Computed values

Calculations on Au7Ta [Im-3m] with PBE yield a cell volume V of 287.1 Å³ and a number of atoms in the cell of 16.
With r2SCAN, we obtain for Mo4VTa5 [P4/mmm] a cell volume V (Z = 1) of 164.6 Å³.
Calculations on LiAlO2 [R-3m] with PET-OMat-S (machine-learned potential) yield a cell volume V (hexagonal axes, Z = 3) of 119.9 Å³.
Calculations on scheelite-type strontium molybdate [I41/a] with PBEsol yield a cell volume V (24 atoms) of 344.6 Å³ and a volume per atom of 14.36 Å³.
With MACE-MPA-0 (machine-learned potential), we obtain for LuZrCoNiAl [Pmm2] a cell volume V of 168.2 Å³ and a number of atoms in the cell of 10.
With HISS, we obtain for In3NbHf2Ti6 [Cmmm] a cell volume V (24 atoms) of 455.0 Å³ and a volume per atom of 18.96 Å³.
With vdW-DF3-opt1, we obtain for Sc3RhZn2 [P4/mmm] a cell volume V of 104.0 Å³ and a number of formula units Z of 1.
With r2SCAN, we obtain for δ-AuSn [P63/mmc] a cell volume V of 92.00 Å³, a number of atoms in the cell of 4 and a volume per atom of 23.00 Å³.
Calculations on LuMnFeO4 [P21/m] with r2SCAN yield a cell volume V of 173.2 Å³ and a number of atoms in the cell of 14.
With PBEsol, we obtain for ZnTi [P4/mmm] a cell volume V (Z = 1) of 29.67 Å³.
With r2SCAN, we obtain for TaAl2CaS6 [P2/m] a cell volume V (Z = 2) of 424.8 Å³.
With r2SCAN, we obtain for Sc3Ru2PdGa3 [P-62m] a cell volume V (Z = 1) of 150.8 Å³ and a volume per atom of 16.76 Å³.
With LDA, we obtain for AlGa2P2As [P-3m1] a cell volume V of 100.9 Å³ and a number of formula units Z of 1.
Calculations on cubic zirconium carbide with r2SCAN yield a cell volume V of 104.6 Å³, a number of formula units Z of 4 and a volume per atom of 13.08 Å³.
Calculations on PtIrFeV [Pmmm] with PBEsol (remark: doubtful) yield a cell volume V (Z = 1) of 52.86 Å³.
Calculations on GaNi2SrSi [P4/nmm] with r2SCAN yield a cell volume V of 168.0 Å³ and a number of atoms in the cell of 10.